{"compound": "Fe3Ni", "space_group": "Cmmm", "method": "DFT (PBEsol)", "total spin moment [μB/formula unit]": 7.56}
{"compound": "PtPdNi2", "space_group": "Pmmm", "method": "DFT (PBE)", "total spin moment [μB per formula unit]": 2.19}
{"compound": "GdAG garnet", "method": "DFT (PBEsol)", "remark": "other calculations of this phase find no net moment", "magnetic moment [μB per formula unit]": 21.0}
{"compound": "Pd2CoSn", "space_group": "F-43m", "method": "r2SCAN meta-GGA", "remark": "another spin order may be lower", "total magnetic moment [μB/formula unit]": 1.96}
{"compound": "Ni2CuSi2", "space_group": "Pmc21", "method": "r2SCAN meta-GGA", "total magnetic moment [μB per formula unit]": 0.00}
{"compound": "Al8Ga7BAs8P8", "space_group": "P1", "method": "r²SCANh", "net moment [μB/formula unit]": 0.00}
{"compound": "TlPdLa", "space_group": "P-62m", "method": "r2SCAN meta-GGA", "magnetic moment per formula unit [μB]": 0.00}
{"compound": "BeCuBSe3", "space_group": "C222_1", "method": "HSE06 hybrid DFT", "total magnetic moment per formula unit [μB]": 0.00}